{"compound": "magnetite (Fe₃O₄)", "system": "-3% strain applied along the [001] axis", "method": "hybrid DFT (HSE06)", "DOS within ~0.4 eV of E_F [states/eV per atom]": 0.144, "spin polarization near the Fermi level [%]": -100, "largest on-site spin moment [μ_B]": 4.010, "total energy per atom referenced to zero strain [meV per atom]": 1.531, "uniaxial stress σ (positive in tension) [GPa]": -4.569, "experiment": "unstrained Fe3O4 (Fd-3m): ordered moment = 3.7 μB (powder, for Fe, 298 K, B (octahedral) site, room temperature uncertain)"}